Formula; Symmetry; Method; Result
InY₂Zn₆; P3̄m1, #164; r2SCAN; "elastic constant (C11) 105 GPa; elastic constant (C12) 62.3 GPa; elastic constant (C13) 67.3 GPa; elastic constant (C33) 112 GPa; elastic constant (C44) 35.3 GPa; elastic constant (C14) 21.4 GPa"
Pt3Ga4; C2/m; r2SCAN; "elastic constant (C44) 36.9 GPa; elastic constant (C55) 37.9 GPa; elastic constant (C66) 27.0 GPa; elastic constant (C15) -10.2 GPa; elastic constant (C25) -14.5 GPa; elastic constant (C35) 22.1 GPa"
As₄HfNi₂Pd₂TiZr; Pm, #6; r2SCAN; "elastic constant (C11) 202 GPa; elastic constant (C12) 108 GPa; elastic constant (C13) 93.1 GPa; elastic constant (C22) 208 GPa; elastic constant (C23) 107 GPa; elastic constant (C33) 264 GPa"
Ge2TeS2; Cc; r²SCAN+rVV10; "elastic constant (C11) 16.0 GPa; elastic constant (C12) 12.4 GPa; elastic constant (C13) 8.3 GPa; elastic constant (C22) 16.9 GPa; elastic constant (C23) 2.0 GPa; elastic constant (C33) 9.9 GPa"
La3Y2Co2; C2/m; r2SCAN; elastic constant (C46) 0.9 GPa
Ca2PdInO6; P21/c; r2SCAN; "elastic constant (C44) 73.6 GPa; elastic constant (C55) 52.8 GPa; elastic constant (C66) 65.2 GPa; elastic constant (C15) -1.1 GPa; elastic constant (C25) 4.0 GPa; elastic constant (C35) -4.6 GPa"
Ir₃Rh₃V₂; Amm2, #38; r2SCAN; "elastic constant (C11) 609 GPa; elastic constant (C12) 179 GPa; elastic constant (C13) 179 GPa; elastic constant (C22) 570 GPa; elastic constant (C23) 186 GPa; elastic constant (C33) 563 GPa"
potassium tetrathiophosphate; Pnma, #62; r²SCAN+rVV10; "elastic constant (C11) 38.8 GPa; elastic constant (C12) 18.3 GPa; elastic constant (C13) 12.9 GPa; elastic constant (C22) 35.2 GPa; elastic constant (C23) 13.8 GPa; elastic constant (C33) 36.6 GPa"
Be(NH3)2F2; P21/c; r²SCAN+rVV10; elastic constant (C46) -4.7 GPa
Ba₃O₉Ti₂Y; P3̄m1, #164; r2SCAN; "elastic constant (C11) 244 GPa; elastic constant (C12) 90.0 GPa; elastic constant (C13) 82.2 GPa; elastic constant (C33) 219 GPa; elastic constant (C44) 70.9 GPa; elastic constant (C14) -2.0 GPa"
F₆PbPt; R3̄m, #166; r2SCAN; "elastic constant (C11) 82.5 GPa; elastic constant (C12) 58.0 GPa; elastic constant (C13) 49.7 GPa; elastic constant (C33) 150 GPa; elastic constant (C44) 26.0 GPa; elastic constant (C14) -0.3 GPa"
AuCa₂Ni₂; Immm, #71; r2SCAN; "elastic constant (C44) 26.5 GPa; elastic constant (C55) 23.1 GPa; elastic constant (C66) 51.2 GPa"
Al₁₁Ca₃; Immm, #71; r2SCAN; "elastic constant (C44) 34.8 GPa; elastic constant (C55) 40.7 GPa; elastic constant (C66) 36.8 GPa"
CaPd5Ge2; Immm; r2SCAN; "elastic constant (C44) 36.2 GPa; elastic constant (C55) 69.3 GPa; elastic constant (C66) 45.2 GPa"
S₄Sc₄Y; C2/m, #12; r2SCAN; "elastic constant (C44) 40.2 GPa; elastic constant (C55) 40.5 GPa; elastic constant (C66) 69.8 GPa; elastic constant (C15) 0.5 GPa; elastic constant (C25) -8.1 GPa; elastic constant (C35) 22.7 GPa"
Pd₅Sc₄Y; P4/mmm, #123; r2SCAN; "elastic constant (C11) 168 GPa; elastic constant (C12) 92.2 GPa; elastic constant (C13) 84.0 GPa; elastic constant (C33) 187 GPa; elastic constant (C44) 37.9 GPa; elastic constant (C66) 41.2 GPa"
AlS₅ScSr₂; Cmc2₁, #36; r2SCAN; "elastic constant (C11) 124 GPa; elastic constant (C12) 29.5 GPa; elastic constant (C13) 30.9 GPa; elastic constant (C22) 72.8 GPa; elastic constant (C23) 41.3 GPa; elastic constant (C33) 71.6 GPa"
orthorhombic RuScSi; -; r2SCAN; "elastic constant (C44) 67.4 GPa; elastic constant (C55) 38.9 GPa; elastic constant (C66) 84.1 GPa"
TiIrO4; Pc; r2SCAN; "elastic constant (C44) 129 GPa; elastic constant (C55) 64.1 GPa; elastic constant (C66) 166 GPa; elastic constant (C15) 22.5 GPa; elastic constant (C25) -10.0 GPa; elastic constant (C35) -8.2 GPa"
AgCaGa₃; I4mm, #107; r2SCAN; "elastic constant (C11) 99.9 GPa; elastic constant (C12) 26.5 GPa; elastic constant (C13) 61.7 GPa; elastic constant (C33) 105 GPa; elastic constant (C44) 26.4 GPa; elastic constant (C66) 32.6 GPa"
vacancy-ordered double perovskite rubidium hexachlorotellurate(IV); Fm3̄m, #225; r²SCAN+rVV10; "elastic constant (C11) 27.2 GPa; elastic constant (C12) 13.3 GPa; elastic constant (C44) 11.7 GPa"
BPd₅; P2₁/c, #14; r2SCAN; elastic constant (C46) -2.3 GPa
brannerite-type zinc metavanadate; -; r2SCAN; "elastic constant (C44) 49.4 GPa; elastic constant (C55) 45.5 GPa; elastic constant (C66) 52.4 GPa; elastic constant (C15) -20.3 GPa; elastic constant (C25) -53.0 GPa; elastic constant (C35) -49.9 GPa"
Pd4InSb3; Imm2; r2SCAN; "elastic constant (C44) 57.5 GPa; elastic constant (C55) 17.0 GPa; elastic constant (C66) 55.9 GPa"